Calculated properties

Co3 Ni2 Si10 (R-3m, No. 166) | PET-OMat-S (machine-learned potential) | volume of the unit cell (hexagonal axes): 581.2 Å³ | number of atoms in the cell: 45
Cu3 F12 Rh1 Tl2 (C2/m, No. 12) | r²SCAN+U | volume of the unit cell (36 atoms): 567.4 Å³
Al5 N6 Y1 (P4/mmm, No. 123) | DFT (PBEsol) | volume of the unit cell: 115.5 Å³ | number of formula units Z: 1
Al2 Ba1 Mg6 (P4/mmm, No. 123) | SCAN | volume of the unit cell: 225.7 Å³ | number of formula units Z: 1 | volume per atom: 25.08 Å³
Au1 Ca1 P1 Sr1 (F-43m, No. 216) | r2SCAN meta-GGA | volume of the unit cell: 393.6 Å³ | number of formula units Z: 4
Cs2CoSiO4 (Cmc21) | r²SCAN+U | volume of the unit cell (32 atoms): 594.2 Å³
HfNb2Si2C5 (P3m1) | SevenNet-0 (machine-learned potential) | volume of the unit cell (Z = 1): 129.9 Å³
La1 Na1 O6 Sn2 (I-42m, No. 121) | DFT (PBEsol) | volume of the unit cell (20 atoms): 257.5 Å³
Ag1 C2 Zn1 Zr1 (I-4m2, No. 119) | revPBE | volume of the unit cell: 194.8 Å³ | number of formula units Z: 2
Al3 As3 Ga1 Sb1 (Cm, No. 8) | DFT-LDA | volume of the unit cell: 380.9 Å³ | number of formula units Z: 2
Al1 As3 Ga2 (P3m1, No. 156) | DFT (PBEsol) | volume of the unit cell: 138.0 Å³ | number of atoms in the cell: 6
Al4 Cu3 Ni5 (P3m1, No. 156) | DFT (PBEsol) | volume of the unit cell: 138.7 Å³ | number of atoms in the cell: 12
Ho5In2Te2 (Cmce) | r2SCAN meta-GGA | volume of the unit cell (36 atoms): 1001 Å³
cubic perovskite lead hafnium oxide | r²SCANh | volume of the unit cell (Z = 1): 70.20 Å³
CaZn5O6 (P3m1) | DFT (PBEsol) | volume of the unit cell (Z = 1): 150.9 Å³
Ag1 K2 Se4 V1 (Fddd, No. 70) | DFT (PBEsol) | volume of the unit cell: 1773 Å³ | number of atoms in the cell: 64
C3 Ga3 In1 (P-6m2, No. 187) | DFT (PBEsol) | volume of the unit cell: 100.3 Å³ | number of atoms in the cell: 7
As3 In4 S1 (I-42m, No. 121) | r²SCAN+rVV10 | volume of the unit cell: 458.4 Å³ | number of formula units Z: 2
Ti5Rh (C2/m) | PET-MAD-S 1.6 (machine-learned potential) | volume of the unit cell: 195.4 Å³ | number of formula units Z: 2
C3 Sn1 (Pmm2, No. 25) | PBE+D3(BJ) | volume of the unit cell (8 atoms): 101.4 Å³ | volume per atom: 12.67 Å³
MgS (magnesium sulphide) (P6_3mc, No. 186) | TPSS | volume of the unit cell (12 atoms): 275.8 Å³
Hg5 Te6 Zn1 (I222, No. 23) | PET-OMat-S (machine-learned potential) | volume of the unit cell (24 atoms): 762.5 Å³
P1 Ti3 (Pm-3n, No. 223) | optB88-vdW | volume of the unit cell (Z = 2): 118.4 Å³ | volume per atom: 14.80 Å³
Mo1 Ta3 Te8 (P-6m2, No. 187) | rev-vdW-DF2 | volume of the unit cell: 318.1 Å³ | number of formula units Z: 1
ordered Hf1.5Zr0.5O (Imma, No. 74) | MACE-MPA-0 (machine-learned potential) | volume of the unit cell (24 atoms): 374.8 Å³
Ag2 Ni1 Pd2 (P2/m, No. 10) | DFT (PBEsol) | volume of the unit cell (10 atoms): 146.0 Å³
Cl4 O4 Sc3 V1 (Fmm2, No. 42) | r²SCAN+D3(BJ)-ATM | volume of the unit cell: 865.1 Å³ | number of atoms in the cell: 48
Au1 Cu1 (P-6m2, No. 187) | LAK | volume of the unit cell (2 atoms): 32.05 Å³
Br (elemental bromine) (Cmce, No. 64) | HSE06+D3 | volume of the unit cell (8 atoms): 286.5 Å³
Ge1 Mg1 Te2 (P4/mmm, No. 123) | TPSSh | volume of the unit cell (4 atoms): 104.3 Å³
BaTa2O6 (C2/m) | MACE-MPA-0 (machine-learned potential) | volume of the unit cell: 290.6 Å³ | number of atoms in the cell: 18 | volume per atom: 16.14 Å³
ScTiRe4 (F-43m) | r²SCAN+rVV10 | volume of the unit cell (Z = 4): 396.4 Å³ | volume per atom: 16.52 Å³